Q: What does r²SCAN+rVV10 give for ZrGeO3 (R-3)?
A: The conventional cell volume (hexagonal axes, Z = 6) is 467.1 Å³ and the volume per atom is 15.57 Å³.